Calculated properties

tetragonal WSi2 (I4/mmm) by LDA => conventional cell volume 78.84 Å³, number of atoms in the cell 6
hexagonal LaSi2 (lanthanum disilicide) (P6/mmm, #191) by r²SCAN => unit cell volume 65.19 Å³, number of atoms in the cell 3
MoZn2 (Cmcm) by GGA-PBEsol => unit cell volume 171.6 Å³, number of atoms in the cell 12
rhombohedral Pt5Ti5Ge3Si2 (R3m, #160) by SevenNet-0 (machine-learned potential) => unit cell volume (hexagonal axes, 45 atoms) 792.1 Å³
BaHF (Pnma) by r²SCAN => conventional cell volume 225.0 Å³, number of atoms in the cell 12, volume per atom 18.75 Å³
Sc6Ge2SbTe3 (C2/m) by r²SCAN => conventional cell volume 579.1 Å³, number of formula units Z 2
LiCdIrH6 (F-43m) by r²SCAN => volume of the conventional unit cell 312.6 Å³, number of formula units Z 4
cubic Sc3YO6 (Ia-3, #206) by r2SCANh => unit cell volume (Z = 8) 1005 Å³
TaZrC2 (P-6) by WC => volume of the conventional unit cell (Z = 3) 157.9 Å³
orthorhombic CuPd2Ti2 (Cmcm, #63) by r²SCAN => unit-cell volume (20 atoms) 298.8 Å³, volume per atom 14.94 Å³
ThMg2C2 (P-3m1) by r²SCAN => volume of the unit cell (5 atoms) 78.75 Å³, volume per atom 15.75 Å³
orthorhombic In3Pd (Cmcm, #63) by N12 (remark: doubtful: it relaxed to a cell whose proportions differ from the given one's by over 8%) => cell volume V (Z = 4) 339.3 Å³
tetragonal Be3BaNaAs3 (P4/nmm, #129) by r2SCAN+rVV10 => unit-cell volume (16 atoms) 297.9 Å³
SrCu2Se2 (C2/c) by GGA-PBEsol => unit cell volume (20 atoms) 445.5 Å³
RuRh2Pt (I-4m2) by TM => volume of the unit cell 111.8 Å³, number of formula units Z 2, volume per atom 13.97 Å³
hexagonal Ir3MgNp2 (P63/mmc, #194) by r²SCAN => unit cell volume 219.6 Å³, number of formula units Z 2, volume per atom 18.30 Å³